Calculated properties

Calculations on Rb2NaCrI6 (P-3m1) with r²SCAN yield a volume of the unit cell of 427.7 Å³ and a number of atoms in the cell of 10.
With r²SCAN, we obtain for Rb2(NH3)2C2 (C2/m) a conventional cell volume of 601.0 Å³ and a number of atoms in the cell of 48.
Calculations on GeSi5C6 (P-4m2) with GFN1-xTB (tight binding) yield a volume of the conventional unit cell (Z = 1) of 137.1 Å³.
Calculations on Ca2STe (R3m) with PBEsol yield a unit cell volume (hexagonal axes) of 430.4 Å³, a number of formula units Z of 3 and a volume per atom of 35.87 Å³.
With PBEsol, we obtain for BeCu2SiTeSe3 (Cm) a conventional cell volume of 330.0 Å³ and a number of formula units Z of 2.
With r2SCAN+U, we obtain for Al3BO6 (P-1) a conventional cell volume of 172.0 Å³, a number of atoms in the cell of 20 and a volume per atom of 8.600 Å³.
With LDA, we obtain for In3GaTe3Se (P1) a unit-cell volume of 211.9 Å³ and a number of formula units Z of 1.
With r2SCAN+rVV10, we obtain for Ag3I2F (Cmcm) a volume of the conventional unit cell (24 atoms) of 614.9 Å³.
With LDA, we obtain for Ag3Al2GaSe6 (C2) a cell volume V (Z = 2) of 563.6 Å³.
With PBEsol, we obtain for CdAl2HfO6 (P-3m1) a unit cell volume (Z = 1) of 112.4 Å³.
Calculations on Yb3Ir4Ge13 (Pm-3n) with r²SCAN yield a unit cell volume (Z = 2) of 725.2 Å³.
With PET-OMAD-S (machine-learned potential), we obtain for ordered Ge0.5Si2.5N4 (Pm) a volume of the conventional unit cell of 151.0 Å³ and a number of atoms in the cell of 14.
With PET-OMat-S (machine-learned potential), we obtain for FeCo9 (P-6m2) a unit cell volume of 107.9 Å³ and a number of atoms in the cell of 10.
With PET-OMat-S (machine-learned potential), we obtain for Hf3SiO4 (Imm2) a conventional cell volume (16 atoms) of 203.8 Å³ and a volume per atom of 12.74 Å³.
Calculations on Ti3NiSi4 (Pm) with PBEsol yield a volume of the unit cell of 110.0 Å³, a number of atoms in the cell of 8 and a volume per atom of 13.75 Å³.
Calculations on InGaB2Sb4 (Amm2) with BEEF-vdW yield a unit cell volume of 409.9 Å³ and a number of formula units Z of 2.
Calculations on InSbSe2 (R-3m) with r²SCAN yield a cell volume V (hexagonal axes, Z = 3) of 326.6 Å³.
Calculations on HfSi2O6 (C2/c) with r²SCAN yield a conventional cell volume (Z = 4) of 456.1 Å³.
Calculations on Zr2Ni4GaSb (P-3m1) with r²SCAN yield a unit cell volume (8 atoms) of 121.0 Å³ and a volume per atom of 15.13 Å³.
With r²SCAN, we obtain for Ni2AlSi (P63/mmc) a unit-cell volume (Z = 2) of 95.92 Å³.
With LDA, we obtain for LiGa3 (Pm-3m) a cell volume (4 atoms) of 60.61 Å³.
Calculations on NbV3B4 (Cm) with PET-MAD-S 1.6 (machine-learned potential) yield a cell volume V of 154.7 Å³, a number of atoms in the cell of 16 and a volume per atom of 9.672 Å³.
With r2SCAN+rVV10, we obtain for LiAlCl4 (Pc) a volume of the unit cell of 298.0 Å³, a number of formula units Z of 2 and a volume per atom of 24.83 Å³.
With HSE06, we obtain for Ti4VPd3 (P4/mmm) a volume of the conventional unit cell (8 atoms) of 122.1 Å³ and a volume per atom of 15.26 Å³.